When ZrAg$_{2}$Cs$_{2}$S$_{4}$ (space group #21) is calculated with r2SCAN meta-GGA, the volume of the unit cell (18 atoms) is 532.0 Å³ and the volume per atom is 29.55 Å³.